Simulation summary

Ge<sub>2</sub>O<sub>8</sub>SiSn (Immm) was studied in PET-OMAD-S (machine-learned potential), where its lowest optical-branch frequency at the BZ center (negative for an imaginary mode) equals 130.8 cm-1, its average linear CTE at 300 K equals 6.480 ×10⁻⁶ K⁻¹, its Grüneisen parameter at 300 K equals 1.389, its heat capacity at constant pressure (300 K) equals 208.4 J/(mol K) and its 298.15 K entropy equals 172.0 J/(mol K).